Simulation summary

| Crystal | Space group | Theory | Result |
|---|---|---|---|
| BaSrLa2CoTe2O12 | R3, rhombohedral | r2SCAN+rVV10 | unit cell volume (hexagonal axes, 57 atoms) 755.1 Å³; volume per atom 13.25 Å³ |
| NiCuSe2S2 | P2/m, monoclinic | MACE-MPA-0 (machine-learned potential) | unit cell volume 105.5 Å³; number of atoms in the cell 6 |
| Lu3Al(TeO6)(BO3)2 | R3, rhombohedral | HSE06 hybrid DFT | unit cell volume (hexagonal axes, Z = 3) 652.6 Å³ |
| Cs3ZnCl5 | I4/mcm, tetragonal | SevenNet-l3i5+D3(BJ) (machine-learned potential) | unit cell volume 1227 Å³; number of formula units Z 4; volume per atom 34.08 Å³ |
| SnGe3Si2N8 | Pm | DFT (PBE) | unit cell volume 177.1 Å³; number of formula units Z 1 |
| AgInTe2 (silver indium telluride) | P-4m2, tetragonal | DFT (PBE) | unit cell volume (4 atoms) 141.6 Å³ |
| Cu3AsTe4 | I-42m, tetragonal | r2SCAN+rVV10 | unit cell volume 417.1 Å³; number of formula units Z 2 |
| BiSeCl (bismuth selenochloride) | P21/m, monoclinic | DFT-LDA | unit cell volume (6 atoms) 169.0 Å³; volume per atom 28.16 Å³ |
| Sc3Au2Pt | P4/mmm, tetragonal | DFT (PBEsol) | unit cell volume 110.1 Å³; number of formula units Z 1; volume per atom 18.35 Å³ |
| Fe2NiPtB4 | Pm, monoclinic | MACE-MPA-0 (machine-learned potential) | unit cell volume (Z = 1) 69.69 Å³ |
| La3AlS | Pm-3m | DFT (PBEsol) | unit cell volume (5 atoms) 158.3 Å³; volume per atom 31.66 Å³ |
| TiSnPtSe6 | P3m1, trigonal | r2SCAN+D3(BJ) | unit cell volume 209.2 Å³; number of atoms in the cell 9; volume per atom 23.25 Å³ |
| Ta3NbAs4Se4 | C2 | PET-OMat-S (machine-learned potential) | unit cell volume 457.3 Å³; number of formula units Z 2 |
| K2LiGaAs2 | Cmce, orthorhombic | HSE06 hybrid DFT | unit cell volume 1197 Å³; number of formula units Z 8; volume per atom 24.93 Å³ |
| Ta4RuFe3 | P4/mmm, tetragonal | HSE06 hybrid DFT | unit cell volume 120.9 Å³; number of formula units Z 1 |
| O3-NaScO2 | R-3m, rhombohedral | r2SCAN+rVV10 | unit cell volume (hexagonal axes) 138.2 Å³; number of atoms in the cell 12 |
| K3B2Ta2NbO12 | Amm2, orthorhombic | MACE-MPA-0 (machine-learned potential) | unit cell volume (40 atoms) 543.4 Å³ |
| Cd3S2Te | Imm2, orthorhombic | PET-OMAD-S (machine-learned potential) | unit cell volume (12 atoms) 330.6 Å³ |
| Ni5ZnAl3Ge | R3m | r2SCAN meta-GGA | unit cell volume (hexagonal axes) 352.8 Å³; number of atoms in the cell 30 |
| MgHfZn2 | R3m, rhombohedral | r2SCAN meta-GGA | unit cell volume (hexagonal axes, 60 atoms) 1050 Å³; volume per atom 17.50 Å³ |
| CuAgSn8 | C222, orthorhombic | DFT (PBEsol) | unit cell volume (Z = 2) 483.0 Å³ |
| TaRuCoAl9 | R3, rhombohedral | PET-OMat-S (machine-learned potential) | unit cell volume (hexagonal axes) 544.7 Å³; number of formula units Z 3 |
| Zr3Pd | Pm-3n, cubic | TM | unit cell volume (8 atoms) 161.6 Å³ |
| K2YbMgBi2 | P-4m2 | r2SCAN+rVV10 | unit cell volume 215.5 Å³; number of atoms in the cell 6; volume per atom 35.91 Å³ |